First-principles data

Calculations on orthorhombic K2Zn4Mn2Si4O15 (space group Imm2, #44) (300 K) with r²SCAN+U yield an upper cut-off frequency enclosing 50% of the integrated spectral thermal conductivity κ(ω) for 100 nm grains of 60 cm^-1 and an upper cut-off frequency enclosing 90% of the integrated spectral thermal conductivity κ(ω) for 100 nm grains of 181 cm^-1. With r²SCAN+rVV10, we obtain for wurtzite CdTe (300 K) a wavenumber below which vibrational modes carry 50% of the heat current of 25 cm^-1 and a wavenumber below which vibrational modes carry 90% of the heat current of 67 cm^-1.